Formula	Space group	Case	Theory	Remark	Result
C2H10Ce2F10N2	C2/c, No. 15	-	r2SCAN+rVV10	-	electron effective mass along [010] 39 m0
La2Cu	I4/mmm, No. 139	-	r²SCAN	-	maximum ρλ over the transport axes 25.6 ×10⁻¹⁶ Ω m²; transport spin polarisation -10 %
In3BP4	Pmm2, No. 25	-	GFN1-xTB (tight binding)	-	min. optical phonon freq. at Γ (imag. as negative) 39.45 cm-1
LaZn4	Cmcm	(110) surface, ending in Zn over La	r²SCAN	-	tensile surface stress τ averaged over in-plane directions 0.6 N/m
Mg6Ga12Sn	R-3, No. 148	-	r²SCAN	-	formation energy from the elements -0.01 eV/atom
Ir2CoNiCu2Al6	I4mm	-	r²SCAN	-	formation energy from the elements -0.63 eV/atom
Mg4PtSi2	R-3m, No. 166	-	r²SCAN	-	formation energy from the elements -0.36 eV/atom
Ba5As2OS	Cmc2_1, No. 36	-	HSE06 with spin–orbit coupling	-	σ/τ (undoped, 600 K) 7.5e-05 ×10¹⁸ per Ω m s; σ/τ (undoped, 900 K) 0.0049 ×10¹⁸ per Ω m s
SrTiN2	P4/nmm	O on N's site, site 2c at 0.25 0.25 0.68, in the growth that favours it most	r2SCAN with HSE06 band edges	further charges may be stable	energy of defect formation with the Fermi level at the gap centre -0.57 eV
PdAuIn2	P4/mmm, No. 123	at the lattice parameters of PdNiIn2	r²SCAN	-	average nearest-neighbour interatomic distance 2.745 Å; average nearest-neighbor distance at the 8-coordinate Au site 2.809 Å
MoTeO6	R-3, No. 148	-	r²SCAN	-	energy above hull (E_hull) 56 meV atom⁻¹; atomisation energy per atom 4.56 eV/atom; density ρ 5.49 g/cm^3; SOC-corrected formation energy -1.435 eV/atom
TiNbWAl (110)	P4mm, No. 99	4.6 Å slab	HSE	doubtful: it includes the strain energy of another functional's geometry	E_surf 2.45 J/m²